Computed values

compound, symmetry, case, method, remark, computed band gap [eV], expt.
CaSnSe₂, No. 166, -, BEEF-vdW, -, 1.12, -
beta-hafnium oxide phosphate, -, -, r²SCAN, -, 5.55, -
AgPSe₂, No. 19, -, HSE06, -, 1.91, -
(101)-oriented Ag₃Cu₂ surface, No. 129, 5.6 Å film, HSE06, -, 0.00, -
GdLaCuO₄, No. 139, random alloy, HSE06, -, 2.35, "undoped GdLaCuO4 (I4/mmm): optical gap = 1.8 eV (single crystal, in the basal plane, 290 K, charge-transfer exciton absorption peak energy, reflectivity)"
ZrSnS2Te2, P-3m1, -, HSE06+D3(BJ), -, 0.00, -
TaPd₂, No. 63, -, LDA, -, 0.00, -
Ta₄ZnAlN₂, No. 187, on the lattice of V4ZnAlN2, HSEsol, -, 0.00, -
MgSeO4, Pnma, -, HSE06, -, 5.63, -
TlGaSb₂O₈, No. 65, -, HSE06, -, 2.12, -
ordered Na₀.₈K₀.₂I, No. 166, on the lattice of Na4AgI5, mBJ, -, 5.68, -
La₂CuSi₃, No. 187, -, PBEsol, -, 0.00, -
PoCl, C2/m, -, rVV10, -, 0.27, -
KCuI₂Br₆, No. 2, -, r²SCAN+rVV10, -, 0.12, -
HfPdNiAl, F-43m, -, LDA, -, 0.00, -
Pb₃SnSe₄, No. 139, -, HSE12s, doubtful: the gap is so narrow that the bands may be crossed or inverted, 0.14, -